DFT results

crystal	symmetry	theory	result
ScCuS₂	P6₃/mmc	DFT-r2SCAN	cell volume 173.9 Å³; number of atoms in the cell 8; volume per atom 21.74 Å³
ZnGa2S2TeSe	P1	DFT-r2SCAN	volume of the conventional unit cell (Z = 1) 169.3 Å³; volume per atom 24.19 Å³